Task: estimate the PET-OMat-S+D3(BJ) (machine-learned potential) result for Hf₂N₂S in P3̄m1.
Answer: volume of the conventional unit cell 69.98 Å³, number of atoms in the cell 5 and volume per atom 14.00 Å³